Simulation summary

With r²SCAN, we obtain for hafnium manganese boride (HfMnB3) (Cmcm) a unit cell volume of 189.4 Å³ and a number of atoms in the cell of 20.

Calculations on indium gallium phosphide (InGa2P3) (Imm2) with r²SCAN+rVV10 yield a unit cell volume (Z = 2) of 261.0 Å³.